We ran DFT (r2SCAN) on Ti3Sc2Ca3O12 (Ia-3d) and found that its magnetic moment is 0.00 μB per formula unit.
When BeCaGe (P63/mmc) is calculated with DFT (r2SCAN), the magnetic moment per formula unit is 0.00 μB.